Calculations on Be on Al's site next to a vacancy of Al in wurtzite AlN [P63mc] with PBE0 (remark: Be_Al–v_Al(+2) can rearrange into a lower defect; the host may rearrange around Be_Al–v_Al(+2); Be_Al–v_Al(+1) can rearrange into a lower defect; the host may rearrange around Be_Al–v_Al(+1); Be_Al–v_Al can rearrange into a lower defect) yield a transition level above valence band (+2/+1) of 1.22 eV.

Calculations on Mg on the Ga site in GaZn2PN4 [I-4] (in equilibrium with the phases into which the crystal would decompose) with r2SCAN with HSE06 band edges (remark: further charges may be stable) yield a formation energy with Fermi level in mid gap of 0.96 eV.

With r2SCAN+U, we obtain for RaMnPO4F2 [P21/c] a calculated band gap of 1.72 eV.

Calculations on GaMg2SbN4 [Pmn21] (at 300 K) with r2SCAN yield a frequency below which heat is carried in 100 nm grains (50%) of 119 cm-1 and a frequency below which heat is carried in 100 nm grains (90%) of 271 cm-1.